DFT results

monoclinic ruthenium aluminide [P2/m] was studied in r²SCAN, where its volume of the unit cell (Z = 1) equals 26.53 Å³ and its volume per atom equals 13.26 Å³.

monoclinic O7Sc2SiTi [Cm] was studied in PBEsol, where its volume of the conventional unit cell (22 atoms) equals 268.0 Å³ and its volume per atom equals 12.18 Å³.

monoclinic Al4GaN6Y [C2] was studied in r²SCAN, where its conventional cell volume (24 atoms) equals 230.3 Å³ and its volume per atom equals 9.597 Å³.

tetragonal HfN6TiZr4 [P4mm] was studied in r2SCAN+D3(BJ)-ATM, where its unit cell volume equals 138.7 Å³ and its number of formula units Z equals 1.

Mg2HgGe [Fm-3m] was studied in LDA, where its unit-cell volume equals 304.2 Å³ and its number of formula units Z equals 4.

Within r²SCAN, HoCd2NbO6 [P21] is found to have a cell volume V (20 atoms) of 253.4 Å³.

Within PBEsol, monoclinic barium nitride [C2/m] is found to have a volume of the conventional unit cell of 840.5 Å³ and a number of formula units Z of 6.

Ag3PdF6 [Fmmm] was studied in r²SCAN, where its unit cell volume equals 612.4 Å³, its number of atoms in the cell equals 40 and its volume per atom equals 15.31 Å³.

NaCl-type gallium nitride was studied in GFN1-xTB (tight binding), where its conventional cell volume (Z = 4) equals 88.36 Å³.

AlB2-type VB2 [P6/mmm] was studied in LDA, where its cell volume V equals 22.55 Å³ and its number of atoms in the cell equals 3.

Within OFR2, tetragonal NiRbSe2 [I-4m2] is found to have a unit cell volume (Z = 2) of 197.0 Å³ and a volume per atom of 24.63 Å³.

CsNa2P [R3m] was studied in MACE-MPA-0 (machine-learned potential), where its cell volume V (hexagonal axes) equals 408.3 Å³ and its number of formula units Z equals 3.

TiAl5TaMn2 [Cm] was studied in r²SCAN, where its unit cell volume equals 258.3 Å³ and its number of formula units Z equals 2.

Within HSE06, hexagonal AlCo3Sc2 [P63/mmc] (remark: doubtful: a missing or small moment may come from starting with too little spin, or none) is found to have a cell volume V of 165.6 Å³ and a number of formula units Z of 2.

Within r²SCAN, L12 Fe3Ge is found to have a unit cell volume of 49.23 Å³ and a number of formula units Z of 1.

rhombohedral AlTa [R-3m] was studied in PET-MAD-S 1.6 (machine-learned potential), where its cell volume V (hexagonal axes, 6 atoms) equals 102.0 Å³.

Within PBEsol, tetragonal CoHfSi2V [I-4m2] is found to have a volume of the conventional unit cell (Z = 2) of 141.3 Å³ and a volume per atom of 14.13 Å³.

Within SevenNet-l3i5+D3(BJ) (machine-learned potential), tetragonal LuO6ScY2 [I-42m] is found to have a cell volume of 281.8 Å³ and a number of atoms in the cell of 20.

orthorhombic AsBiO3 [Pnn2] was studied in r2SCAN+D4, where its volume of the conventional unit cell (Z = 4) equals 312.6 Å³.

hexagonal Al4Zr5 [P63/mcm] was studied in PBEsol, where its volume of the unit cell equals 348.3 Å³ and its number of formula units Z equals 2.

Within HSE06, rhombohedral CdPb3S2Se2 [R3m] is found to have a volume of the unit cell (hexagonal axes) of 629.9 Å³ and a number of atoms in the cell of 24.

Within r2SCAN+rVV10, tetragonal Cs3F7Zn2 [I4/mmm] is found to have a volume of the unit cell (Z = 2) of 403.4 Å³.

Within rigid-ion Morse (force field), orthorhombic Ge2O6Sn [C222] is found to have a cell volume (Z = 2) of 345.7 Å³.

Within HSE06, orthorhombic rhodium vanadate [Cmcm] is found to have a cell volume (Z = 4) of 287.5 Å³.

Within r2SCAN+U+rVV10, alpha-cobalt metavanadate is found to have a unit cell volume (Z = 2) of 194.2 Å³.

Within MACE-MPA-0 (machine-learned potential), rhombohedral Bi7Sb [R3m] is found to have a unit cell volume (hexagonal axes) of 876.2 Å³ and a number of formula units Z of 3.

Within PBEsol, In2O3 [Pbcn] is found to have a volume of the conventional unit cell of 246.9 Å³ and a number of formula units Z of 4.

Within r²SCAN, monoclinic RuSeTe [P2/m] is found to have a cell volume V of 125.8 Å³, a number of formula units Z of 2 and a volume per atom of 20.97 Å³.

Within r²SCAN, orthorhombic Ag2GaMnTe4 [P2221] is found to have a cell volume V (16 atoms) of 492.3 Å³ and a volume per atom of 30.77 Å³.

monoclinic Bi2O12P3Rb3 [C2/c] was studied in r²SCAN, where its volume of the unit cell equals 1199 Å³, its number of atoms in the cell equals 80 and its volume per atom equals 14.99 Å³.

CaZnSi [P63/mmc] was studied in r²SCAN, where its conventional cell volume equals 126.5 Å³ and its number of atoms in the cell equals 6.

tetragonal As2MgRh4 [P42/mnm] was studied in r²SCAN, where its cell volume equals 220.4 Å³, its number of formula units Z equals 2 and its volume per atom equals 15.74 Å³.